Compound	Space group	Functional	Remark	Result
CoGa2O4	Fd-3m	r²SCAN+U	-	cell volume 583.0 Å³; number of atoms in the cell 56
C20H38N2O8	P-1	r²SCAN+rVV10	-	cell volume 521.6 Å³; number of formula units Z 1
Ba3HfTi2O9	Amm2	TPSS	-	cell volume 408.2 Å³; number of atoms in the cell 30
Mn7CuN2	P4/mmm	GGA-PBEsol	doubtful	cell volume (10 atoms) 103.3 Å³; volume per atom 10.33 Å³